Calculated properties

When Ge5Sn in I-4m2, #119 is calculated with PET-MAD-S 1.6 (machine-learned potential), the unit cell volume (12 atoms) is 299.9 Å³.
When KZnSb in P-6m2, #187 is calculated with DFT (PBEsol), the unit cell volume (Z = 1) is 92.57 Å³ and the volume per atom is 30.86 Å³.
When Y4Al2O9 in P21/c, #14 is calculated with HSE06 hybrid DFT, the unit cell volume is 812.4 Å³, the number of formula units Z is 4 and the volume per atom is 13.54 Å³.
When CePdBi in P63/mmc is calculated with HISS, the unit cell volume (6 atoms) is 155.6 Å³ and the volume per atom is 25.93 Å³.
When K2PdS2 in Cmc21, #36 is calculated with PET-OMAD-S (machine-learned potential), the unit cell volume is 486.2 Å³ and the number of atoms in the cell is 20.
When PbZn6Te7 in R3m, #160 is calculated with DFT (PBEsol), the unit cell volume (hexagonal axes, Z = 3) is 1256 Å³ and the volume per atom is 29.91 Å³.
We ran PET-OMAD-S (machine-learned potential) on TiHfCN in P4/mmm and found that its unit cell volume is 42.97 Å³ and its number of atoms in the cell is 4.
We ran r2SCAN meta-GGA on LiMnMoO4F in Cc, #9 and found that its unit cell volume (32 atoms) is 436.8 Å³ and its volume per atom is 13.65 Å³.
When Zr2CuSi in Pmn21, #31 is calculated with r2SCAN meta-GGA, the unit cell volume is 143.4 Å³, the number of atoms in the cell is 8 and the volume per atom is 17.92 Å³.
We ran DFT (PBEsol) on NaInS2 in R-3m, #166 and found that its unit cell volume (hexagonal axes) is 248.8 Å³, its number of atoms in the cell is 12 and its volume per atom is 20.73 Å³.
We ran DFT (PBEsol) on PdPtZnTe6 in P312, #149 and found that its unit cell volume is 219.1 Å³ and its number of atoms in the cell is 9.
We ran HSEsol on Ga2B2N3Sb in R3m, #160 and found that its unit cell volume (hexagonal axes, Z = 3) is 273.7 Å³.
When Cu2Ti3O8 in C2/m, #12 is calculated with r2SCAN+U, the unit cell volume (26 atoms) is 284.7 Å³.
We ran DFT (PBEsol) on InAl5Sb2As4 in Pm and found that its unit cell volume (12 atoms) is 309.4 Å³.
We ran DFT (PBEsol) on Pd2In in R3m, #160 and found that its unit cell volume (hexagonal axes) is 149.9 Å³, its number of formula units Z is 3 and its volume per atom is 16.66 Å³.
When hexagonal HfB2 is calculated with r2SCAN meta-GGA, the unit cell volume is 29.64 Å³ and the number of atoms in the cell is 3.
We ran HSE06 hybrid DFT on Bi2O2Te in I4/mmm, #139 and found that its unit cell volume (Z = 2) is 200.6 Å³.
We ran r2SCAN meta-GGA on Ba3In2O5Cl2 in I4/mmm, #139 and found that its unit cell volume (24 atoms) is 454.6 Å³.
When Ca7Mo4O19 in C2/m is calculated with HSE06 hybrid DFT, the unit cell volume is 725.4 Å³ and the number of formula units Z is 2.
When ordered BaHf0.5Ti0.5Se3 in P-3m1, #164 is calculated with MACE-MPA-0 (machine-learned potential), the unit cell volume is 282.5 Å³, the number of atoms in the cell is 10 and the volume per atom is 28.25 Å³.
When LaLuTa2N4O2 in Fmm2, #42 is calculated with r2SCAN meta-GGA, the unit cell volume (Z = 4) is 504.1 Å³.
When KTlH2F4 in I422 is calculated with PET-MAD-S 1.6 (machine-learned potential), the unit cell volume (16 atoms) is 230.5 Å³.
We ran DFT (PBEsol) on LiTiCo4Si2 in P4/mmm, #123 and found that its unit cell volume (Z = 1) is 85.10 Å³.
When B2 HoZn is calculated with r2SCAN meta-GGA, the unit cell volume (Z = 1) is 43.86 Å³ and the volume per atom is 21.93 Å³.
We ran r2SCAN meta-GGA on In2Al3GaN6 in Pm, #6 and found that its unit cell volume (Z = 1) is 145.4 Å³.
When Ti3Ni2AgAl15 in Cm, #8 is calculated with EAM (force field) (remark: doubtful: it relaxed to a cell whose proportions differ from the given one's by over 8%), the unit cell volume is 689.9 Å³, the number of formula units Z is 2 and the volume per atom is 16.43 Å³.
When SrCuSF in P4/nmm, #129 is calculated with r2SCAN+SOC, the unit cell volume (8 atoms) is 134.1 Å³.
We ran DFT (PBEsol) on zinc-blende InAs in F-43m and found that its unit cell volume is 226.2 Å³ and its number of formula units Z is 4.
When CaGaGeH in P3m1, #156 is calculated with HSE06 hybrid DFT, the unit cell volume (Z = 1) is 70.83 Å³ and the volume per atom is 17.71 Å³.
When MgCdHf2O6 in R3 is calculated with DFT (PBE), the unit cell volume (hexagonal axes, 30 atoms) is 375.0 Å³.
We ran r2SCAN meta-GGA on VMoSi in P-62m, #189 and found that its unit cell volume (Z = 3) is 123.1 Å³.
When Sr2TaSnO6 in P4/mmm, #123 is calculated with PET-OMat-S (machine-learned potential), the unit cell volume (Z = 1) is 141.3 Å³.